Computed values

formula; space group; case; functional; remark; E_vac − E_CBM [eV]; experimental value
(001)-oriented tetragonal Sr2ZnN2 surface; I4/mmm, no. 139; Sr-terminated, with N beneath, from the bulk band edges; HSE06 hybrid DFT; The ionisation energy lies outside the usual range, so it may be wrong; 0.46; -
(110)-oriented monoclinic Ag2Cu3F8 surface; C2/m, no. 12; 10.2 Å thick film; r²SCAN+rVV10; -; 5.55; -
SrCa(CO3)2; Pmc21; (010) surface, ending in O over C, from the bulk band edges; r2SCAN meta-GGA; -; 1.57; -
CuBiSeTe; -; 2D form; PBEsol+D3; -; 4.74; -
ZnMnSi2O6; C2/c; (010) surface, ending in Zn (out of ZnO2) over 2 O (out of ZnO2) and Mn, from the bulk band edges; r²SCAN+U; -; 2.94; -
KBaAsO4; Pnma; (210) surface, ending in O over O, from the bulk band edges; HSE06 hybrid DFT; -; 1.36; -
(001)-oriented tetragonal Rb2KScF6 surface; I4/m, no. 87; KScF4-terminated, with F beneath, from the bulk band edges; r2SCAN meta-GGA; -; -0.06; -
(010)-oriented monoclinic MgCd2Te3 surface; Cc, no. 9; 6.9 Å thick film; DFT (PBEsol); -; 3.55; -
HfTi2Pt4Sb4; I-42m; (101) surface, ending in Pt over Sb, from the bulk band edges; r2SCAN meta-GGA; -; 3.76; -
(100)-oriented tetragonal tungstic oxide surface; P4/ncc, no. 130; terminated by a half-occupied layer of WO, with O beneath, from the bulk band edges; HSE06 hybrid DFT; -; 7.16; WO3 (P21/c): surface electron affinity = 6.4 eV
(001)-oriented monoclinic C15H10AgN5O4 surface; P2_1, no. 4; terminated by H (out of CH), with H, C, C (out of CH) and H beneath, from the bulk band edges; r²SCAN+rVV10; -; 2.46; -
(110)-oriented monoclinic PbCO2Cl surface; C2/m, no. 12; 4.1 Å thick film; BLYP; -; 3.42; -